DFT results

crystal; space group; theory; remark; result
Er(HSO4)3-II; -; r2SCAN; 4f levels left out; "bandgap pressure coefficient α_P 91.8 meV/GPa; computed hydrostatic deformation potential of the gap (dE_g/dlnV) -2.37 eV; computed hydrostatic deformation potential of the lowest direct gap (dE/d ln V) -2.33 eV; B 25.8 GPa"
Na2LiAlF6; P2_1/c, monoclinic; r2SCAN; -; "⟨V_Bader⟩(Na) 7.9 Å³; ⟨V_Bader⟩(Li) 2.9 Å³; ⟨V_Bader⟩(Al) 3.0 Å³; ⟨V_Bader⟩(F) 13.6 Å³"
C12H10Br2O3; P-1, triclinic; HSE06; -; computed band-gap energy 4.19 eV
TiPd; P4/nmm, tetragonal; HSE06; -; formation enthalpy -0.62 eV atom⁻¹